PET-OMAD-S (machine-learned potential) gives Ba2YAuO6 (Fm-3m) a unit cell volume of 579.8 Å³, a number of atoms in the cell of 40 and a volume per atom of 14.49 Å³.
r2SCAN+D3 predicts that LuPd3 (Pm-3m) has a conventional cell volume (Z = 1) of 65.16 Å³ and a volume per atom of 16.29 Å³.
SCAN gives C40 tungsten silicide a unit cell volume (9 atoms) of 118.7 Å³.
PET-MAD-S 1.6 (machine-learned potential) predicts that Al2InGaPSb3 (Amm2) has a volume of the unit cell of 453.3 Å³, a number of atoms in the cell of 16 and a volume per atom of 28.33 Å³.
GGA-PBEsol gives Ti4CN (I-4m2) a cell volume (Z = 2) of 152.1 Å³ and a volume per atom of 12.68 Å³.
rSCAN gives A15 vanadium-gallium a unit cell volume (8 atoms) of 107.2 Å³.
r²SCAN gives Be5TiN4 (Pbcm) a volume of the conventional unit cell (80 atoms) of 572.8 Å³.
r2SCAN+rVV10 gives Mn4SnTe5 (C2221) a volume of the unit cell of 1038 Å³, a number of atoms in the cell of 40 and a volume per atom of 25.95 Å³.
r2SCAN+rVV10 gives RbNaAu2O4 (Cmmm) a volume of the conventional unit cell of 274.1 Å³ and a number of formula units Z of 2.
MACE-MPA-0 (machine-learned potential) predicts that MnPd2Au (Fm-3m) has a unit-cell volume of 258.5 Å³, a number of formula units Z of 4 and a volume per atom of 16.16 Å³.
HSE06+D3 predicts that CaY2Se4 (R-3m) has a cell volume V (hexagonal axes, Z = 3) of 551.9 Å³.
SevenNet-l3i5+D3(BJ) (machine-learned potential) predicts that sulfur(VI) oxide (P21/c) has a cell volume of 218.3 Å³ and a number of atoms in the cell of 16.
bond-order (force field) gives Cd2SeTe (I-42d) a unit cell volume of 490.1 Å³ and a number of formula units Z of 4.
LDA gives Pb2SnTiO6 (Pmm2) a unit-cell volume of 127.7 Å³ and a number of atoms in the cell of 10.
BEEF-vdW gives Al6N2P3As (P3m1) a cell volume of 211.0 Å³ and a number of atoms in the cell of 12.
r²SCAN predicts that GdTiNbN4 (Amm2) has a volume of the conventional unit cell of 323.7 Å³ and a number of atoms in the cell of 28.
LDA predicts that WRuNi2 (P4/mmm) has a unit-cell volume (Z = 1) of 48.25 Å³ and a volume per atom of 12.06 Å³.
GGA-PBE predicts that TaNbTe8 (P422) has a cell volume V of 305.6 Å³, a number of atoms in the cell of 10 and a volume per atom of 30.56 Å³.
LAK gives Ru4BiP (P4mm) a volume of the conventional unit cell (Z = 1) of 100.5 Å³ and a volume per atom of 16.75 Å³.
optPBE-vdW gives niobium(IV) sulfide (Pa-3) a volume of the unit cell (12 atoms) of 229.6 Å³ and a volume per atom of 19.13 Å³.
GGA-PBEsol gives SnPb5S2Se4 (C2/m) a cell volume V (24 atoms) of 651.0 Å³ and a volume per atom of 27.13 Å³.
GGA-PBEsol predicts that Hg2InGa4 (C2/m) has a unit cell volume (Z = 2) of 292.6 Å³ and a volume per atom of 20.90 Å³.
mBEEF gives GaP (I4mm) a unit cell volume (Z = 2) of 71.65 Å³.
r²SCAN predicts that InB5AsSb5 (Cm) has a unit cell volume of 472.2 Å³ and a number of formula units Z of 2.
PET-MAD-S 1.6 (machine-learned potential) predicts that ZrTiGe2O8 (C222) has a conventional cell volume (24 atoms) of 280.3 Å³ and a volume per atom of 11.68 Å³.
r²SCAN predicts that K2Sc2P2O (I4/mmm) has a cell volume of 306.9 Å³ and a number of atoms in the cell of 14.
SevenNet-0 (machine-learned potential) predicts that Sc6AsS5 (C2/m) has a volume of the conventional unit cell (24 atoms) of 439.9 Å³.
r2SCAN+rVV10 gives K3SbO (Cm) a unit cell volume (Z = 6) of 899.1 Å³.
r²SCAN predicts that Ti7Ni3 (P4/mmm) has a unit cell volume (Z = 1) of 147.1 Å³ and a volume per atom of 14.71 Å³.
GGA-PBEsol predicts that delafossite silver nickel oxide (R-3m) (remark: doubtful: it relaxed to a cell whose proportions differ from the given one's by over 8%) has a volume of the conventional unit cell (hexagonal axes) of 133.2 Å³ and a number of formula units Z of 3.
rVV10 predicts that BeZnIBr3 (P1) has a unit cell volume (Z = 1) of 183.1 Å³ and a volume per atom of 30.51 Å³.
r2SCAN+rVV10 predicts that magnesium diarsenate (Cm) has a volume of the unit cell (Z = 2) of 262.7 Å³.